DFT results

Formula  Theory  Unscreened Drude plasma energy [eV]  Lowest principal unscreened plasma frequency [eV]  Lowest plasmon excitation energy [eV]  −ε_1/ε_2 at 633 nm  Solar absorptance at zero transmittance [%]  T_vis of a 10 nm film [%]
kappa-phase Zr9Mo4Co  r2SCAN  2.01  1.93  18.98  0.13  36  17